Calculations on Al on B's site in CoBO3 in R-3c (in equilibrium with the phases into which the crystal would decompose) with r2SCAN with HSE06 band edges yield an E_form at the VBM (q = +2) of 0.91 eV, an E_form at the VBM (q = +1) of 0.46 eV, an E_form at the VBM (q = 0) of 1.82 eV and an E_form at the VBM (q = -1) of 3.87 eV.

With r2SCAN with HSE06 band edges, we obtain for a nickel dopant on a tantalum site in natrotantite (Na2Ta4O11) (site 18e at 0.36 0 0.25, in the growth that favours it most) (remark: further charges may be stable) an E_form at the VBM (q = +1) of 2.13 eV, an E_form at the VBM (q = -1) of 4.63 eV, an E_form at the VBM (q = -2) of 6.76 eV and an E_form at the VBM (q = -3) of 9.24 eV.